{"formula": "MgSi2B12", "sg": "Pnma, No. 62", "case": "CB electrons", "xc": "HSE06 + spin-orbit coupling", "Seebeck coefficient at 900 K (doping 1e+18 per cm³) [μV/K]": -660, "Seebeck coefficient at 900 K (doping 1e+19 per cm³) [μV/K]": -462, "Seebeck coefficient at 900 K (doping 1e+20 per cm³) [μV/K]": -268, "Seebeck coefficient at 900 K (doping 1e+21 per cm³) [μV/K]": -108}
{"formula": "C15H14INO", "sg": "P21", "xc": "r²SCAN+rVV10", "distance to the next valence band [eV]": 0.00}
{"formula": "Zr3O3N2", "sg": "Cm", "case": "C on N's site, site 2a at 0.09 0 0.18", "xc": "r²SCAN with HSE06 band edges", "remark": "further charges may be stable", "transition level above valence band (+3/-1) [eV]": 1.60, "transition level below conduction band (+3/-1) [eV]": 2.28}
{"formula": "Be4B6O12S", "sg": "I-43m, No. 217", "xc": "r2SCAN", "calculated band gap [eV]": 8.24}